First-principles data

Calculations on trigonal Cs3AcBi2O6 (P-3m1) with r²SCAN+SOC yield a magnitude of the valence-band spin splitting of 0.00 meV, a valence-band spin-splitting constant of 0.00 eV Å, a CB spin splitting of 0.00 meV and a spin-splitting strength α in the conduction band of 0.00 eV Å.

With r²SCAN+rVV10, we obtain for monoclinic C4H4CaO6 (C2/c) an electron effective mass me* along the b direction of 4.5 m₀, a conduction-band effective mass 6° off the bc-plane normal of 6.3 m₀ and a me* at 6° from c of 34 m₀.

Calculations on K2Ru(OH)6 (P-1) with r²SCAN yield a VB1–VB2 splitting in the spin channel of the VBM of 0.67 eV.

With r²SCAN+rVV10 with HSE06 band edges, we obtain for a CaHCl(001)/Ta3N5(110) stack a valence band discontinuity ΔEv (positive if higher in CaHCl) of -1.28 eV and a conduction band discontinuity ΔEc (positive if higher in CaHCl) of 1.41 eV.

Calculations on monoclinic CaZnP2O7 (P21/c) with HSE06 yield a calculated E_gap of 6.67 eV.

Calculations on cubic Co23Ni3 (P-43m) with r²SCAN yield a calculated E_gap of 0.00 eV.

Calculations on tetragonal RhIn2 (I4/mcm) with MACE-MPA-0 (machine-learned potential) yield a bulk modulus B0 of 72 GPa.

With r²SCAN+rVV10, we obtain for CTe2 (Ibam) (started as Ibam) a calculated minimum direct energy gap of 0.306 eV.

With r²SCAN with HSE06 band edges, we obtain for the point defect N_S in defect chalcopyrite ZnGa2S4 a 300 K emission peak width (FWHM) for capture of a CBM electron by the 0 charge state of 0.43 eV.

With HSE06, we obtain for CsRbAg6Te4 (C2/m) (+0.8% uniaxial strain along [001]) an a-axis length of 18.00 Å, a cell parameter along the b axis of 6.139 Å, a length of lattice vector c of 10.75 Å, a volumetric mass density of 4.772 g/cm3, an average nearest-neighbor distance ⟨dNN⟩ of 2.874 Å and a minimum first-shell distance around Ag of 2.666 Å.

With r²SCAN+rVV10, we obtain for the 119Sn nuclear gamma resonance (NGR) spectrum of tetragonal BiSn4Te5 (I4/m) a Sn Mössbauer isomer shift with respect to CaSnO3 or SnO2 of 3.44 mm/s, a Sn Mössbauer ΔEQ of 0.16 mm/s, a principal component of the electric field gradient at the tin site of -1.72 ×10²¹ V/m² and a η of the EFG at Sn of 0.91.

With r²SCAN+rVV10, we obtain for SrThP2S8 (P42/mbc) (at 300 K) a frequency below which phonons contribute 50% of κL of 30 cm^-1 and a frequency below which phonons contribute 90% of κL of 61 cm^-1.

Calculations on tetragonal Si5CGe4 (I-4m2) ([110], [001] shear strain component = +2.4%) with PET-OMAD-S (machine-learned potential) yield a softest optical mode frequency at q = 0 (negative if unstable) of 74.32 cm^-1.

Calculations on Ba2Zn2Ga2Cr7Sn2O22 (P-3m1) (at 600 K) with r²SCAN+U yield a median mean free path of heat-carrying phonons of 17 nm, a median group velocity of heat-carrying phonons of 3.0 km/s and a median phonon scattering time for heat-carrying modes of 5.9 ps.

With r²SCAN with HSE06 band edges, we obtain for the point defect Ca_i in tetragonal CaAg2O4 (I41/a) (remark: further charges may be stable) an ε(+/2+) − Ev of 1.27 eV, an Ec − ε(+/2+) of 1.21 eV, an ε(0/+) − Ev of 1.77 eV and a donor ionization energy (0/+) of 0.71 eV.

Calculations on BaSr2AlO (P4/mmm) with r²SCAN+rVV10 yield a Sr–O nearest-neighbor distance of 2.57 Å, a Ba–O nearest-neighbor distance of 2.74 Å and a Ba–Al nearest-neighbor distance of 3.63 Å.

Calculations on V4Mn5Zn (P4/mmm) with r²SCAN yield an average net Bader charge per V atom of 0.56 e, an average net Bader charge per Mn atom of -0.36 e and an average net Bader charge per Zn atom of -0.41 e.

Calculations on Rh(111) on a Ta2O5(111) (B-type pentoxide type) substrate with r²SCAN+rVV10 (remark: this method failed a lab check: a work of adhesion's change between two substrates) yield an ideal work of separation (W_sep) of 1.40 J/m^2, an effective work of adhesion min(W_sep, 2γ_metal) of 1.40 J/m^2 and a contact angle (CA) of 119 degrees.

With r²SCAN+rVV10 shifted to the HSE06 gap, we obtain for LaMnInTe3 (Pnma) a RI at 589 nm (along a) of 4.14, a real part of the refractive index for E ∥ b at 589 nm of 4.38 and a refractive index along the c axis at 589 nm of 4.03.

With r²SCAN, we obtain for tetragonal PdInTaO6 (P42nm) (absolute temperature 300 K) a median mean free path of heat-carrying phonons of 90 nm, a median group velocity of heat-carrying phonons of 3.2 km/s and a median phonon scattering time for heat-carrying modes of 25 ps.

With r²SCAN+U+rVV10, we obtain for Cs3Cu2HgCl9 (P-3m1) a Cu 3d contribution to N(EF) in states per eV per Cu atom of 0.59, a Hg 5d contribution to N(EF) in states per eV per Hg atom of 0.12 and a Cl 3p contribution to N(EF) in states per eV per Cl atom of 0.26.

With r²SCAN+rVV10, we obtain for rhombohedral La3Pt2 (R-3m) a resistivity–mean free path product along the worst axis of 25.1 ×10⁻¹⁶ Ω m² and a transport spin polarisation of 4 %.

With PBEsol, we obtain for trigonal GdLuCu2Si2 (P-3m1) (superlattice period 1 + 1) an electronic density of states near the Fermi level (within about 0.4 eV) of 0.430 states/eV per atom, a spin polarisation of the electronic states near the Fermi level of 3.64 % and a largest local spin magnetic moment μ_spin of 6.819 μ_B.

Calculations on cubic Li4TlF7 (F-43m) with r²SCAN yield a formation energy per atom of -2.77 eV atom⁻¹.